[r²SCAN] Hf₄PdZn₃ (space group P4/mmm): bulk modulus = 133 GPa
[HSE06] HfO₈Zr₃ (space group C222), v_O⁰ (site 3 of 3), 36-site supercell: calculated width of the largest electronic gap close to EF = 3.686 eV, calculated occupied-unoccupied gap = 1.939 eV
[r²SCAN] Ca2YZn2 (space group P4/mbm): elastic constant C11 = 59.5 GPa, elastic constant C12 = 32.7 GPa, elastic constant C13 = 24.3 GPa, elastic constant C33 = 60.1 GPa, elastic constant C44 = 29.9 GPa, elastic constant C66 = 17.3 GPa
[r2SCAN shifted to the HSE06 gap] Na₅NpO₄ (space group C2/m): principal refractive index at 589 nm (33° from a) = 1.67, refractive index n at 29° from [010] (λ = 589 nm) = 1.37, principal refractive index at 589 nm (axis inclined 26° to c) = 2.08
[r2SCAN+U] B₂MgMnO₅ (space group P1̄), T = 600 K: third-order force as a percentage of the second-order force for classical thermal displacements = 19, percent 4-phonon contribution to τ⁻¹ of heat-carrying phonons = 19, percentage contribution of tunneling to thermal conductivity = 25
[r²SCAN] Cs2AgF4 (space group Cmce): density-of-states mass of conduction electrons = 9.7 m_e, Nc at 300 K = 7.6e+20 cm⁻³, separation between the lowest conduction band and the next one of the same spin = 0.00 eV, ΔE from CBM to opposite-spin CBM = 3.45 eV, hole effective mass = 1.3 m_e, hole DOS effective mass = 1.8 m_e
[r²SCAN] CaZnSnO4 (space group Imma): hole effective mass along the a axis = 0.79 m_e, hole effective mass along the b axis = 14 m_e, c-axis hole mass mh,c = 39 m_e
[optPBE-vdW] Br₂Mg (space group R3̄m): frequency of the lowest Γ-point optical mode (negative values denote imaginary frequencies) = 89.14 cm^-1